Calculated properties

r2SCAN run on hexagonal GaYO3 (P6_3cm) finished: unit-cell volume = 368.7 Å³, number of formula units Z = 6
r²SCAN+rVV10 run on Ra2AsBr (R-3m) finished: volume of the conventional unit cell (hexagonal axes, 12 atoms) = 499.6 Å³, volume per atom = 41.63 Å³